Simulation summary

Crystal  Space group  Method  Remark  Net moment per formula unit [μB]
Nb2VCN2  I4mm  DFT (LDA)  -  0.00
TaTi2NbO8  Pmmm, orthorhombic  BLYP  another spin order may be lower  1.05
Ta7Ni  Pm-3, cubic  DFT-PBE  -  0.00
Sr5NbN5  Pbcm, orthorhombic  DFT (r2SCAN)  -  0.00
Sr3Fe2CuO8  Pmmm, orthorhombic  WC  other calculations of this phase find no net moment  7.39
AlB2-type manganese diboride  P6/mmm, hexagonal  optB86b-vdW+SOC  -  0.00
YAu2Si2  I4/mmm  DFT (r2SCAN)  -  0.00
Mg4Zn12TeSe15  Cm, monoclinic  r²SCANh  -  0.00
RbNa2AuO2  Pnnm, orthorhombic  DFT (r2SCAN)  -  0.00
lithium hexafluoroferrate  R-3, rhombohedral  PBE+U  other calculations of this phase find no net moment  5.0
Li2MnCl4  Fmmm, orthorhombic  DFT-PBEsol  -  0.00
NiCo2In3  P4/mmm, tetragonal  hybrid DFT (HSE06)  another spin order may be lower  3.62
MgV4O10  P2_1, monoclinic  r²SCAN+U  -  0.00
Ta2MoB2  P4/mbm, tetragonal  DFT-PBE  -  0.00
TlLaSnCl6  P3  r²SCAN+rVV10  -  0.00
LuMoN3  Pna2_1, orthorhombic  r²SCAN+rVV10  -  0.00